Simulation summary

Compound; Space group; Case; Method; Density of states within about 0.2 eV of the Fermi level [states/eV per atom]
Au₃Ga₆Pd; P3m1, No. 156; 12 GPa; GGA-PBEsol; 0.276